DFT results

crystal & space group & functional & remark & result \\
\hline
tetragonal Be$_2$SeS & P-4m2 & HSE06 & - & conventional cell volume 62.48 Å³; number of atoms in the cell 4 \\
monoclinic Zr$_3$Ni$_2$Si$_3$Ge & Cm & r2SCAN & - & unit-cell volume (18 atoms) 280.4 Å³; volume per atom 15.58 Å³ \\
matlockite-type strontium fluoride chloride & - & PBE0 & - & cell volume V 119.8 Å³; number of formula units Z 2 \\
monoclinic Pt$_3$RuGe$_2$Si$_2$ & Pm & PBEsol & - & cell volume (Z = 1) 121.1 Å³ \\
hexagonal Nb$_2$Cr$_3$Si & P6$_3$/mmc & r2SCAN & - & conventional cell volume (12 atoms) 164.2 Å³ \\
monoclinic SnTi$_3$S$_8$ & C2/m & GFN1-xTB (tight binding) & doubtful: it relaxed to a cell whose proportions differ from the given one's by over 8% & unit cell volume (Z = 2) 404.4 Å³ \\
Sc2Zr2O7 & C2/m & HSE06 & - & volume of the unit cell 323.5 Å³; number of atoms in the cell 22; volume per atom 14.70 Å³ \\
tetragonal CsNaSe & P4$_2$/mmc & r2SCAN & - & volume of the conventional unit cell 246.8 Å³; number of atoms in the cell 6 \\
cubic cadmium(II) oxide (CdO) & Fm-3m & r2SCAN & - & unit-cell volume (8 atoms) 104.2 Å³; volume per atom 13.03 Å³ \\
cubic KBa$_3$ & Fm-3m & optB88-vdW & - & unit cell volume 1029 Å³; number of atoms in the cell 16; volume per atom 64.33 Å³ \\
orthorhombic Cs$_3$Tl$_3$Bi$_2$ & Cmcm & PBE & - & volume of the conventional unit cell (32 atoms) 1666 Å³ \\
orthorhombic RuGa$_2$ & Fddd & rev-vdW-DF2 & - & unit-cell volume 346.8 Å³; number of formula units Z 8 \\
Mn3FeCo4P4 & Pm & PBEsol & - & cell volume V 128.9 Å³; number of atoms in the cell 12 \\
trigonal Co$_3$Ag$_4$Cu$_5$ & P3m1 & SevenNet-0 (machine-learned potential) & - & cell volume V (Z = 1) 166.9 Å³; volume per atom 13.91 Å³ \\
Heusler LiAg$_2$Sn & Fm-3m & PBE & - & unit-cell volume 298.6 Å³; number of formula units Z 4 \\
Cs2HgCl & Cmcm & PBEsol & - & unit-cell volume (Z = 4) 723.5 Å³ \\
cubic V$_6$IrSi & F4$_1$32 & r2SCAN & - & unit cell volume (64 atoms) 837.8 Å³ \\
tetragonal HgZn$_4$S$_5$ & I-4m2 & PBE & - & volume of the conventional unit cell 428.2 Å³; number of formula units Z 2 \\
orthorhombic SnMoN$_2$ & Pca2$_1$ & r2SCAN+rVV10 & - & cell volume (16 atoms) 222.6 Å³ \\
LiTbS2 & R-3m & rev-vdW-DF2 & - & unit cell volume (hexagonal axes) 242.3 Å³; number of formula units Z 3 \\
hexagonal AcCuPb & P6$_3$/mmc & r2SCAN & - & cell volume 169.2 Å³; number of atoms in the cell 6 \\
orthorhombic In$_3$AlSb$_3$As & Pmm2 & r2SCAN & - & unit-cell volume 254.1 Å³; number of formula units Z 1 \\
tetragonal FeZn & I4/mmm & r2SCAN & - & cell volume V (Z = 8) 201.4 Å³; volume per atom 12.59 Å³ \\
trigonal Hf$_2$Si$_6$C$_5$Ge$_3$ & P3m1 & PET-MAD-S 1.6 (machine-learned potential) & - & volume of the conventional unit cell 231.5 Å³; number of formula units Z 1 \\
triclinic Bi$_2$Sb$_4$O$_8$Se & P-1 & r2SCAN+D4 & - & cell volume V (Z = 1) 278.6 Å³ \\
monoclinic IrAl$_2$Si$_2$ & C2/m & PBEsol & - & volume of the conventional unit cell (20 atoms) 308.4 Å³ \\
tetragonal YZn$_2$Ga$_2$ & I4/mmm & SevenNet-0 (machine-learned potential) & - & cell volume V 186.8 Å³; number of atoms in the cell 10 \\
Ni4Au2Sn7 & C2/m & MACE-MPA-0 (machine-learned potential) & - & unit cell volume 520.3 Å³; number of formula units Z 2; volume per atom 20.01 Å³ \\
ScNi2BeZn2 & P6/mmm & r2SCAN & - & cell volume (18 atoms) 234.9 Å³ \\
tetragonal ZrAgZn$_2$ & P4/mmm & r2SCAN & - & unit cell volume (Z = 1) 67.60 Å³; volume per atom 16.90 Å³ \\
CePt2Si2 & P4/nmm & PBEsol & - & volume of the conventional unit cell (10 atoms) 172.4 Å³ \\
monoclinic Ba$_3$SrSn$_3$Si & C2/m & r2SCAN & - & conventional cell volume 1173 Å³; number of formula units Z 4 \\